CdZnO2 (Cmc21), (110) surface, 9.1 Å film / BEEF-vdW (remark: doubtful: the cells may differ in a second way, such as a distortion that only some of them made, so their differences needn't come from the stated change) / surface ionization potential (IP) 5.79 eV
orthorhombic LaSi$_{2}$P$_{6}$ (No. 36), (110)-oriented surface, P termination above 2 P, from the bulk band edges / HSE06 hybrid DFT / surface ionization potential (IP) 5.28 eV
monoclinic Ca$_{2}$MnVO$_{6}$ (No. 11), (12$\bar{1}$)-oriented surface, 2 O termination above O, from the bulk band edges / r²SCAN+U / surface ionization potential (IP) 5.99 eV
monoclinic Cu$_{2}$Ga$_{2}$TeSe$_{3}$ (No. 5), (11$\bar{1}$)-oriented surface, GaSe$_{2}$ termination above Cu, from the bulk band edges / HSE06 hybrid DFT / surface ionization potential (IP) 5.57 eV
GaAlSb2 (Pmn21), (100) surface, 4.3 Å film / r2SCAN meta-GGA / surface ionization potential (IP) 5.48 eV
tetragonal BaNd$_{2}$CoS$_{5}$ (No. 140), (001)-oriented surface, half a plane of S termination above BaCo, from the bulk band edges / r2SCAN meta-GGA (remark: 4f levels left out) / surface ionization potential (IP) 6.06 eV
CuAl3P2Te2 (P-4m2), (001) surface / r2SCAN meta-GGA / surface ionization potential (IP) 5.31 eV
orthorhombic barium orthothiosilicate (No. 62), (001)-oriented surface, Ba termination above 2 S, BaS$_{2}$, Si, Si and BaS, from the bulk band edges / HSE06 hybrid DFT / surface ionization potential (IP) 5.12 eV
Pr6RuBr10 (P-1), (010) surface, ending in Br over Br and Pr, from the bulk band edges / HSE06 hybrid DFT (remark: 4f levels left out) / surface ionization potential (IP) 4.13 eV
orthorhombic Sr$_{5}$In$_{2}$P$_{6}$ (No. 55), (110)-oriented surface, half a plane of Sr termination above In, from the bulk band edges / HSE06 hybrid DFT / surface ionization potential (IP) 3.25 eV
monoclinic TiTa$_{2}$O$_{7}$ (No. 12), (001)-oriented surface / r2SCAN meta-GGA / surface ionization potential (IP) 5.83 eV
SnPt2Se6, sheet / DFT (PBEsol) / ionization potential (IP) 5.83 eV
ZnBe2Se3 (Cc), (101) surface, ending in Se over ZnBe2Se, from the bulk band edges / r2SCAN meta-GGA / surface ionization potential (IP) 6.02 eV
FeSi-type ruthenium monosilicide, (110)-oriented surface, Si termination above RuSi, from the bulk band edges / r2SCAN meta-GGA / surface ionization potential (IP) 5.24 eV
orthorhombic ErPS (No. 62), (100)-oriented surface, P termination above ErS, from the bulk band edges / r2SCAN meta-GGA (remark: 4f levels left out) / surface ionization potential (IP) 4.46 eV
orthorhombic La$_{2}$Al$_{4}$O$_{9}$ (No. 55), (100)-oriented surface, La (out of LaAlO$_{2}$) termination above AlO$_{2}$ (out of LaAlO$_{2}$) and 2 O, from the bulk band edges / HSE06 hybrid DFT / surface ionization potential (IP) 3.68 eV
hexagonal Zn$_{2}$TiON$_{2}$ (No. 186), (10$\bar{1}$0)-oriented surface / r2SCAN meta-GGA / surface ionization potential (IP) 5.24 eV
Ba2MnUO6 (Fm-3m), (210) surface, ending in O (out of Ba2O2) over MnUO3 (out of MnUO4) and Ba2O2, from the bulk band edges / r²SCAN+U / surface ionization potential (IP) 3.97 eV
Ca2SnS4 (Pnma), (121) surface, ending in S over 2 S, from the bulk band edges / HSE06 hybrid DFT / surface ionization potential (IP) 6.89 eV
triclinic Gd$_{2}$Zn(SO$_{4}$)$_{2}$(TeO$_{3}$)$_{2}$ (No. 2), (011)-oriented surface, O termination above half a plane of S$_{2}$O$_{2}$, O, O and Gd, from the bulk band edges / r2SCAN meta-GGA / surface ionization potential (IP) 9.47 eV
wurtzite-derived Zn$_{2}$PN$_{3}$, (100)-oriented surface, Zn termination above N, from the bulk band edges / HSE06 hybrid DFT / surface ionization potential (IP) 5.92 eV
monoclinic FeGa$_{2}$(PO$_{4}$)$_{3}$ (No. 5), (10$\bar{1}$)-oriented surface, O termination above O and GaPO$_{2}$, from the bulk band edges / HSE06 hybrid DFT / surface ionization potential (IP) 9.01 eV
rhombohedral AgIrF$_{6}$ (No. 148), (10$\bar{1}$4)-oriented surface, F termination above F, from the bulk band edges / HSE06 hybrid DFT / surface ionization potential (IP) 8.82 eV
orthorhombic In$_{4}$PAs$_{3}$ (No. 31), (100)-oriented surface, 6.4 Å slab / PBEsol+D3 / surface ionization potential (IP) 5.03 eV